First-principles data

compound, space group, case, functional, remark, result
tetragonal zirconium oxysulfide, -, at 300 K, r²SCAN, -, lattice thermal conductivity 16 W m-1 K-1; isotopically pure κph 17 W m-1 K-1; phonon thermal conductivity κph in grains of size 100 nm 11 W m-1 K-1; lattice thermal diffusivity αL 6.6 mm²/s; isochoric volumetric heat capacity 2.45 MJ/(m³ K); heat-capacity-weighted anharmonic linewidth-to-frequency ratio in percent 0.94
trigonal KNaPdCl6, P312, -, r2SCAN+rVV10, -, "hole effective mass mh* in the (001) plane 8.0 m_0; m*h,∥c 4.0 m_0"
rhombohedral ZnAlSbSe, R3m, -, GGA-PBEsol, -, atomic volume 25.9 Å3/atom
Rb2As3, Fmmm, -, r2SCAN+rVV10, -, bulk modulus 16 GPa
In in place of Si at the interface of C54-TiSi2(311) on Si(111), -, 1.3×10¹⁴ per cm², HSE, an idealized interface; the same calculation in r2SCAN failed its lab check, electron Schottky barrier height 0.50 eV; ΦBp 0.65 eV
tetragonal Ir8Li3ZnGe4, I4/mmm, -, DFT-LDA, -, D(E) averaged from about 0.4 eV below to about 0.4 eV above EF 0.242 states/eV per atom
"a-HfO2-Al2O3-SiO2 (27.9 mol% SiO2 and 16.3 mol% Al2O3, balance HfO2)", -, -, r2SCAN+rVV10, a learned potential made the glass, harmonic lattice specific heat CV at 500 K 0.467 kJ/(kg K); harmonic lattice specific heat CV at 600 K 0.489 kJ/(kg K)
rhombohedral lanthanum ferrite, -, -, r2SCAN+U, -, avg. Bader vol. (La) 17.6 Å^3; avg. Bader vol. (Fe) 7.2 Å^3; avg. Bader vol. (O) 12.0 Å^3